DFT results

| Crystal | Space group | System | Theory | Remark | me* [m0] | expt. |
|---|---|---|---|---|---|---|
| HfBa2Te2S2 | I4/mmm, no. 139 | - | r2SCAN+rVV10 | - | 0.30 | - |
| RhNa2KH6 | P-3m1, no. 164 | - | DFT-r2SCAN | - | 0.66 | - |
| CaNaAsO4 | I-4, no. 82 | - | DFT-PBEsol | - | 0.53 | - |
| Ta2Cs4S11 | Pca2_1, no. 29 | - | r2SCAN+rVV10 | - | 2.60 | - |
| MnPbBaSe3 | Cmcm, no. 63 | - | r2SCAN+rVV10 | - | 0.70 | - |
| LaLiSe2 | R-3m, no. 166 | - | r2SCAN+rVV10 | - | 0.52 | - |
| TiPmCsSe4 | P2_1/m, no. 11 | - | r2SCAN+rVV10 | - | 2.10 | - |
| CrPS4 | C2/m, no. 12 | - | r2SCAN+rVV10 | - | 1.20 | - |
| ScLi5O4 | P2/m, no. 10 | - | DFT-r2SCAN | - | 1.50 | - |
| C5H9N2O8Tb | C222_1, no. 20 | - | r2SCAN+rVV10 | - | 6.50 | - |
| MgCaTe2 | R-3m, no. 166 | - | r2SCAN+rVV10 | - | 0.39 | - |
| In4C2SSe | I-4, no. 82 | - | DFT-HSE06 | - | 0.10 | - |
| rutile SnO2 | P4_2/mnm, no. 136 | -2.25% biaxial strain parallel to (100), zero out-of-plane strain | DFT-PBEsol | - | 0.22 | unstrained SnO2 (P42/mnm): electron mass 0.3 m_e (density-of-states) |
| GaBN2 | P-4m2, no. 115 | - | optB88-vdW | - | 0.48 | - |
| Sc2Al2B3N7 | Imm2 | - | r2SCAN+rVV10 | - | 0.53 | - |
| BaSiSe3 | C2/m, no. 12 | - | EV93 | - | 0.79 | - |
| CuAgSbO4 | Imma, no. 74 | - | DFT-r2SCAN | - | 0.30 | - |
| Mo2ZrO8 | P-31c, no. 163 | - | r2SCAN+rVV10 | - | 1.00 | - |
| C12H13BrO2 | C2, no. 5 | - | r2SCAN+rVV10 | - | 3.30 | - |
| In2PbBr6 | R3 | - | DFT-PBEsol | - | 1.02 | - |
| GaCuBeSe3 | Cc, no. 9 | +1% isotropic strain within the (001) plane | DFT-r2SCAN | - | 0.16 | - |
| AcRbSeS | R3m, no. 160 | - | r2SCAN+rVV10 | - | 0.69 | - |
| InSbTe3 | Pnma, no. 62 | - | rVV10 | doubtful: the gap is so narrow that the bands may be inverted | 0.20 | - |
| In2MgSiN4 | I-42m, no. 121 | - | DFT-r2SCAN | - | 0.21 | - |